Simulation summary

Calculations on NbLaSe$_4$ (I4$_1$/a) ((001)-plane biaxial strain: -2%) with HSE06@PBE yield a calculated electronic band gap of 1.79 eV.
With DFT (r2SCAN), we obtain for V$_4$O$_5$ (I4/m) a calculated electronic band gap of 0.36 eV.
With hybrid DFT (HSE06), we obtain for PbLi$_2$Cl$_6$ (R3) a calculated electronic band gap of 2.71 eV.
With DFT (r2SCAN), we obtain for fluorite-type nickel disilicide (-2.25% [001] uniaxial strain, lateral dimensions fixed) a calculated electronic band gap of 0.00 eV.
With PBEsol+D3, we obtain for BiSbSeTe$_2$ (R3m) (remark: doubtful: the gap is so narrow that the bands may be crossed or inverted) a calculated electronic band gap of 0.06 eV.
With r2SCAN+rVV10, we obtain for LiRuZnSb (F-43m) a calculated electronic band gap of 0.00 eV.
Calculations on Pt$_5$Sc$_3$ (Cmmm) with DFT (PBE) yield a calculated electronic band gap of 0.00 eV.
With hybrid DFT (HSE06), we obtain for B3As2Sb (P3m1) a calculated electronic band gap of 1.33 eV.
Calculations on cubic cadmium telluride with HSE03 yield a calculated electronic band gap of 1.28 eV. Experiment gives CdTe (F-43m) a band gap of 1.5 eV (zinc blende).
Calculations on gamma-triphosphorus pentanitride (Imm2) with hybrid DFT (HSE06) yield a calculated electronic band gap of 3.79 eV. In experiments on P3N5 (amorphous), the optical gap is 5.1 eV (film, approximate value).
Calculations on Mg5Mn2Sn2Te3 (I4/mmm) with DFT (r2SCAN) yield a calculated electronic band gap of 0.00 eV.
Calculations on BiPt$_2$La$_2$ (P4/mbm) with DFT (PBE) yield a calculated electronic band gap of 0.00 eV.